Cs2BaZn2S4 (space group C2/m) was studied in PBEsol, where its mean distance between the S site and its first-shell neighbors equals 2.397 Å.